First-principles data

Within r²SCANh, CuMg2InSe4 (I-4) is found to have a theoretical electronic band gap of 1.85 eV.